Tl5LaS4 (C2/m); r²SCAN+rVV10; energy offset between the first and second valence bands: 0.50 eV
Cs2RbScBr6 (Pmmn); r²SCAN+rVV10; energy offset between the first and second valence bands: 0.00 eV
DyNaRb$_{2}$F$_{6}$ (Fm$\bar{3}$m); r2SCAN; energy offset between the first and second valence bands: 0.00 eV
Ba3SrRe2N6 (P-3m1); r2SCAN; energy offset between the first and second valence bands: 0.34 eV
Bi$_{2}$AgCs$_{5}$ (R$\bar{3}$m); r²SCAN+rVV10; energy offset between the first and second valence bands: 0.25 eV
Cs2LiCuH4 (Fddd); r2SCAN; energy offset between the first and second valence bands: 0.00 eV
KBrF$_{2}$ (R$\bar{3}$m); r2SCAN; energy offset between the first and second valence bands: 0.00 eV
GeO$_{2}$ (Ama2); r2SCAN; energy offset between the first and second valence bands: 0.00 eV
Rb2NaCo(CN)6 (P21/c); r2SCAN; energy offset between the first and second valence bands: 0.00 eV
CuPS$_{3}$ (P4$_{2}$/mnm); r2SCAN; energy offset between the first and second valence bands: 0.00 eV
Fr4HgP2 (R-3m); r²SCAN+rVV10; energy offset between the first and second valence bands: 0.31 eV
C$_{14}$H$_{20}$N$_{2}$S$_{2}$ (P$\bar{1}$); r²SCAN+rVV10; energy offset between the first and second valence bands: 0.00 eV
AlNa$_{2}$F$_{5}$ (Cmcm); r2SCAN; energy offset between the first and second valence bands: 0.00 eV